{"formula": "Ti5RuAlC3", "sg": "R3m", "xc": "GGA-PBE", "volume of the unit cell (hexagonal axes) [Å³]": 383.0, "number of formula units Z": 3}